Simulation summary

crystal & symmetry & system & theory & energy above the competing phase assemblage at the GGA-PBEsol level [meV per atom] \\
\hline
Cs3Zr2Cl9 & R-3c & compare: mixture & PBEsol against the same mixture & 14 \\
Heusler YPd2Bi & - & compare: mixture & PBEsol against the same mixture & 78 \\
MnNiSn & F-43m, no. 216 & compare: mixture & PBEsol against the same mixture & 95 \\
LaPrN2 & P3m1, no. 156 & compare: mixture & PBEsol against the same mixture & 55 \\
Li2PbSn2 & Cmmm, no. 65 & compare: mixture & PBEsol against the same mixture & 44 \\
CsLa2CuSe6 & C2/c, no. 15 & compare: mixture & PBEsol against the same mixture & 19 \\
NiAs-type IrTe & - & compare: mixture & PBEsol against the same mixture & 308 \\